First-principles data

r2SCAN gives Sr<sub>3</sub>Au<sub>2</sub>Zn<sub>4</sub> (space group C2/m, #12) a G of 15.5 GPa, an elastic modulus of 41.7 GPa, a lateral contraction ratio ν of 0.35, a D<sub>calc</sub> of 6.77 g/cm3, a bulk modulus B of 42.4 GPa and a Ranganathan–Ostoja-Starzewski anisotropy index of 0.37. r2SCAN gives ScRu2Al (space group Imm2) a Fermi-level density of states of 0.52 per eV per atom. r2SCAN and r2SCAN+rVV10 predicts that beta-silver mercury iodide (remark: signs depend on the cell's orientation) has a r41 (electronic contribution) of -4.51 pm/V, a r63 (electronic contribution) of -4.49 pm/V, a r51 (electronic contribution) of 0.77 pm/V and a r13 (electronic contribution) of 0.77 pm/V. HSE06 predicts that interstitial vanadium diffusion in 3C-silicon carbide (q = +2, unpaired electrons: 3) (remark: If the spin changes on the way, to 1 unpaired electrons, the barrier in r2SCAN could be as low as 2.49 eV; If the spin changes on the way, to 1 unpaired electrons, the barrier in HSE06 could be as low as 2.58 eV; this method missed its lab check) has a migration energy E<sub>m</sub> for 3D transport of 2.86 eV. HSE06 predicts that Ba<sub>9</sub>In<sub>4</sub> (space group I4/m, #87) has a density of states N(E) averaged over approximately E<sub>F</sub> ± 0.4 eV of 1.003 states/eV per atom. HSE06 predicts that Nd incorporated on the Ag sublattice in AgGa3As2Se2 (space group P-4m2) (remark: further charges may be stable; 4f levels left out) has a double donor level (+2/+1) above E<sub>v</sub> of 0.91 eV, a double donor level (+2/+1) below E<sub>c</sub> of 0.04 eV, a donor level (+1/0) above E<sub>v</sub> of 0.94 eV and a donor level (+1/0) below E<sub>c</sub> of 0.00 eV. r2SCAN predicts that a (001) slab of ZrNbP (space group Pnma, #62) (terminated by Zr over P) has a vertical relaxation of surface zirconium (negative towards the centre of the slab) of -0.20 Å. r2SCAN predicts that NaH<sub>3</sub>F<sub>4</sub> (space group R-3c, #167) has a formation energy from the elements of -2.0 eV/atom. r2SCAN+rVV10 gives Ge2Sb2Se5 (space group P-3m1) (at 300 K) a median mean free path (MFP) of heat-conducting phonons of 6.3 nm, a median v<sub>g</sub> of heat-carrying phonons of 1.4 km s⁻¹ and a median lifetime of the phonons responsible for heat conduction of 4.8 ps. LDA gives Cs<sub>2</sub>ScAlTe<sub>4</sub> (space group C2, #5) (+3% (001) biaxial strain) a theoretical energy band gap of 1.8 eV. r2SCAN gives Nb<sub>2</sub>RuB<sub>2</sub> (space group Immm, #71) a reflectance (λ = 450 nm) of 54 %, a reflectance (λ = 550 nm) of 53 %, a reflectance (λ = 633 nm) of 55 % and a reflectance (λ = 650 nm) of 56 %. r2SCAN predicts that Sr<sub>2</sub>MgZn<sub>2</sub>Sn<sub>2</sub>(PO<sub>4</sub>)<sub>4</sub> (space group P1, #1) has a C45 of -0.5 GPa, a C46 of 5.3 GPa and a C56 of -2.5 GPa.